{"formula": "Zr-Rh-Pt compound Zr₇Rh₂Pt₂", "sg": "Imm2", "xc": "r2SCAN meta-GGA", "states at the Fermi level per eV per atom of its element (Zr 4d)": 1.02, "states at the Fermi level per eV per atom of its element (Rh 4d)": 0.27, "states at the Fermi level per eV per atom of its element (Pt 5d)": 0.21}
{"formula": "Cu3GeTe4", "sg": "Pmn21", "xc": "r2SCAN+rVV10", "states at the Fermi level per eV per atom of its element (Cu 3d)": 0.25, "states at the Fermi level per eV per atom of its element (Ge 4s)": 0.008, "states at the Fermi level per eV per atom of its element (Ge 4p)": 0.069, "states at the Fermi level per eV per atom of its element (Te 5s)": 0.007, "states at the Fermi level per eV per atom of its element (Te 5p)": 0.44}
{"formula": "NiSiAsP₂", "sg": "Cm", "xc": "r2SCAN meta-GGA", "states at the Fermi level per eV per atom of its element (Ni 3d)": 0.53, "states at the Fermi level per eV per atom of its element (Si 3p)": 0.11, "states at the Fermi level per eV per atom of its element (As 4s)": 0.074, "states at the Fermi level per eV per atom of its element (As 4p)": 0.21, "states at the Fermi level per eV per atom of its element (P 3p)": 0.16}
{"formula": "Mg-Ga-Sn compound Mg₃GaSn₂", "sg": "Cmmm", "xc": "r2SCAN meta-GGA", "states at the Fermi level per eV per atom of its element (Ga 4s)": 0.088, "states at the Fermi level per eV per atom of its element (Ga 4p)": 0.39, "states at the Fermi level per eV per atom of its element (Sn 5s)": 0.059, "states at the Fermi level per eV per atom of its element (Sn 5p)": 0.46}
{"formula": "SrLa₄N₅ (strontium lanthanum nitride)", "sg": "Immm", "xc": "r2SCAN meta-GGA", "states at the Fermi level per eV per atom of its element (Sr 4d)": 0.18, "states at the Fermi level per eV per atom of its element (La 5d)": 0.13, "states at the Fermi level per eV per atom of its element (La 4f)": 0.085, "states at the Fermi level per eV per atom of its element (N 2p)": 0.93}
{"formula": "Er-Ni-Ga compound Er₄NiGa₁₂", "sg": "Im3̄m", "xc": "r2SCAN meta-GGA", "states at the Fermi level per eV per atom of its element (Er 5d)": 0.19, "states at the Fermi level per eV per atom of its element (Ni 3d)": 0.17, "states at the Fermi level per eV per atom of its element (Ga 4s)": 0.051, "states at the Fermi level per eV per atom of its element (Ga 4p)": 0.096}
{"formula": "W-Fe-Pt compound WFe₅Pt₆", "sg": "Cmmm", "xc": "r2SCAN meta-GGA", "states at the Fermi level per eV per atom of its element (W 5d)": 0.86, "states at the Fermi level per eV per atom of its element (Fe 3d)": 0.60, "states at the Fermi level per eV per atom of its element (Pt 5d)": 0.25}
{"formula": "Sr2ZnBiN", "sg": "P4/mmm", "xc": "r2SCAN meta-GGA", "states at the Fermi level per eV per atom of its element (Sr 4d)": 0.11, "states at the Fermi level per eV per atom of its element (Zn 3d)": 0.006, "states at the Fermi level per eV per atom of its element (Bi 6s)": 0.007, "states at the Fermi level per eV per atom of its element (Bi 6p)": 0.31, "states at the Fermi level per eV per atom of its element (N 2p)": 0.033}
{"formula": "PdCuAuGa", "sg": "Pmmm", "xc": "r2SCAN meta-GGA", "states at the Fermi level per eV per atom of its element (Pd 4d)": 0.39, "states at the Fermi level per eV per atom of its element (Cu 3d)": 0.15, "states at the Fermi level per eV per atom of its element (Au 5d)": 0.16, "states at the Fermi level per eV per atom of its element (Ga 4s)": 0.073, "states at the Fermi level per eV per atom of its element (Ga 4p)": 0.61}
{"formula": "Sr-Ga-Al compound SrGa₂Al", "sg": "Pnma", "xc": "r2SCAN meta-GGA", "states at the Fermi level per eV per atom of its element (Sr 4d)": 0.23, "states at the Fermi level per eV per atom of its element (Ga 4s)": 0.018, "states at the Fermi level per eV per atom of its element (Ga 4p)": 0.29, "states at the Fermi level per eV per atom of its element (Al 3p)": 0.19}
{"formula": "Pt₃B (platinum boride)", "sg": "P6₃22", "xc": "r2SCAN meta-GGA", "states at the Fermi level per eV per atom of its element (Pt 5d)": 0.30, "states at the Fermi level per eV per atom of its element (B 2p)": 0.14}
{"formula": "Sc₅As₂S", "sg": "Pnma", "xc": "r2SCAN meta-GGA", "states at the Fermi level per eV per atom of its element (Sc 3d)": 0.87, "states at the Fermi level per eV per atom of its element (As 4s)": 0.006, "states at the Fermi level per eV per atom of its element (As 4p)": 0.055, "states at the Fermi level per eV per atom of its element (S 3p)": 0.046}
{"formula": "CaPd₄ZnSb₂ (calcium palladium zinc antimonide)", "sg": "R3̄m", "xc": "r2SCAN meta-GGA", "states at the Fermi level per eV per atom of its element (Ca 3d)": 0.29, "states at the Fermi level per eV per atom of its element (Pd 4d)": 0.32, "states at the Fermi level per eV per atom of its element (Zn 3d)": 0.008, "states at the Fermi level per eV per atom of its element (Sb 5s)": 0.049, "states at the Fermi level per eV per atom of its element (Sb 5p)": 0.70}
{"formula": "La-Pd-Au-Al compound LaPdAuAl₂", "sg": "P4/nmm", "xc": "r2SCAN meta-GGA", "states at the Fermi level per eV per atom of its element (La 5d)": 1.19, "states at the Fermi level per eV per atom of its element (La 4f)": 0.10, "states at the Fermi level per eV per atom of its element (Pd 4d)": 0.22, "states at the Fermi level per eV per atom of its element (Au 5d)": 0.12, "states at the Fermi level per eV per atom of its element (Al 3p)": 0.72}
{"formula": "Ta-W-Mo compound TaW₂Mo", "sg": "Pmmm", "xc": "r2SCAN meta-GGA", "states at the Fermi level per eV per atom of its element (Ta 5d)": 0.22, "states at the Fermi level per eV per atom of its element (W 5d)": 0.29, "states at the Fermi level per eV per atom of its element (Mo 4d)": 0.37}
{"formula": "BaPrMn₂O₅ (barium praseodymium manganese oxide)", "sg": "P4/mmm", "xc": "r2SCAN+U", "states at the Fermi level per eV per atom of its element (Ba 5d)": 0.002, "states at the Fermi level per eV per atom of its element (Pr 5d)": 0.008, "states at the Fermi level per eV per atom of its element (Mn 3d)": 0.19, "states at the Fermi level per eV per atom of its element (O 2p)": 0.057}
{"formula": "Y₄PNSe₂", "sg": "P2/m", "xc": "r2SCAN meta-GGA", "states at the Fermi level per eV per atom of its element (Y 4d)": 0.51, "states at the Fermi level per eV per atom of its element (P 3p)": 0.068, "states at the Fermi level per eV per atom of its element (N 2p)": 0.052, "states at the Fermi level per eV per atom of its element (Se 4p)": 0.073}
{"formula": "In-Bi compound InBi₄", "sg": "C2/m", "xc": "r2SCAN+rVV10", "states at the Fermi level per eV per atom of its element (In 5s)": 0.11, "states at the Fermi level per eV per atom of its element (In 5p)": 0.31, "states at the Fermi level per eV per atom of its element (Bi 6s)": 0.044, "states at the Fermi level per eV per atom of its element (Bi 6p)": 0.47}
{"formula": "La₁₂Ni₆Ge (lanthanum nickel germanide)", "sg": "Im3̄", "xc": "r2SCAN meta-GGA", "states at the Fermi level per eV per atom of its element (La 5d)": 1.11, "states at the Fermi level per eV per atom of its element (La 4f)": 0.12, "states at the Fermi level per eV per atom of its element (Ni 3d)": 0.28, "states at the Fermi level per eV per atom of its element (Ge 4s)": 0.050, "states at the Fermi level per eV per atom of its element (Ge 4p)": 0.43}
{"formula": "MoRuP", "sg": "P-62m", "xc": "r2SCAN meta-GGA", "states at the Fermi level per eV per atom of its element (Mo 4d)": 1.09, "states at the Fermi level per eV per atom of its element (Ru 4d)": 0.60, "states at the Fermi level per eV per atom of its element (P 3p)": 0.075}
{"formula": "Zr3Mn4Ge4", "sg": "Immm", "xc": "r2SCAN meta-GGA", "states at the Fermi level per eV per atom of its element (Zr 4d)": 0.55, "states at the Fermi level per eV per atom of its element (Mn 3d)": 0.63, "states at the Fermi level per eV per atom of its element (Ge 4s)": 0.011, "states at the Fermi level per eV per atom of its element (Ge 4p)": 0.10}
{"formula": "Mg₄Ni₅Sb₄ (magnesium nickel antimonide)", "sg": "R3m", "xc": "r2SCAN meta-GGA", "states at the Fermi level per eV per atom of its element (Ni 3d)": 0.59, "states at the Fermi level per eV per atom of its element (Sb 5s)": 0.033, "states at the Fermi level per eV per atom of its element (Sb 5p)": 0.50}
{"formula": "NaRu₂(P₂O₇)₂", "sg": "P1̄", "xc": "r2SCAN meta-GGA", "states at the Fermi level per eV per atom of its element (Ru 4d)": 1.21, "states at the Fermi level per eV per atom of its element (P 3p)": 0.013, "states at the Fermi level per eV per atom of its element (O 2p)": 0.049}
{"formula": "La-Rh-In compound LaRh₂In₂", "sg": "P4/nmm", "xc": "r2SCAN meta-GGA", "states at the Fermi level per eV per atom of its element (La 5d)": 0.60, "states at the Fermi level per eV per atom of its element (La 4f)": 0.075, "states at the Fermi level per eV per atom of its element (Rh 4d)": 0.38, "states at the Fermi level per eV per atom of its element (In 5s)": 0.052, "states at the Fermi level per eV per atom of its element (In 5p)": 0.41}